- Ta₆MnAl₆ (space group R-3m, no. 166), substitutional W on the Ta site (14-fold site), sublattice concentration 1/24: EV93 (remark: not the ground state) density of electronic states g(E) within roughly 0.4 eV on either side of the Fermi level 0.618 states/eV per atom, electron spin polarization in an energy window around E_F -13.77 %, net spin magnetic moment per cell 9.759 Bohr magnetons, maximum atom-resolved spin moment 2.482 Bohr magnetons
- CrTaC2 (space group R-3m), Mn substituting for Cr, 14.3% Mn: TM density of electronic states g(E) within roughly 0.4 eV on either side of the Fermi level 0.434 states/eV per atom, electron spin polarization in an energy window around E_F 22.40 %, net spin magnetic moment per cell 13.51 Bohr magnetons, maximum atom-resolved spin moment 2.306 Bohr magnetons
- ZrCrAs (space group Pnma, no. 62): HISS density of electronic states g(E) within roughly 0.4 eV on either side of the Fermi level 0.252 states/eV per atom, maximum atom-resolved spin moment 3.701 Bohr magnetons
- Fe₃Si (space group P6₃/mmc, no. 194), substitutional In on the Si site, dopant: In, 25%: hybrid DFT (HSE06) density of electronic states g(E) within roughly 0.4 eV on either side of the Fermi level 0.379 states/eV per atom, electron spin polarization in an energy window around E_F -38.01 %, net spin magnetic moment per cell 33.87 Bohr magnetons, maximum atom-resolved spin moment 3.047 Bohr magnetons
- MgHf2Pd9 (space group P4/mmm), neutral Pd vacancy (site 3 of 4), 24-atom cell: DFT (PBEsol) density of electronic states g(E) within roughly 0.4 eV on either side of the Fermi level 0.511 states/eV per atom
- Hf₄GePN₂ (space group P-6m2, no. 187), neutral P vacancy, 32-atom supercell: rMS-RPBEl density of electronic states g(E) within roughly 0.4 eV on either side of the Fermi level 0.393 states/eV per atom
- NbNi₃ (space group R-3m, no. 166): TM (remark: doubtful: the average over energy may be far from the value at the Fermi level itself, and can even change the other way) density of electronic states g(E) within roughly 0.4 eV on either side of the Fermi level 0.815 states/eV per atom
- Y₂PdGa₂ (space group C2/m, no. 12), substitutional Zn on the Ga site (4-fold site), dopant: Zn, 12.5%: r²SCAN+SOC density of electronic states g(E) within roughly 0.4 eV on either side of the Fermi level 0.653 states/eV per atom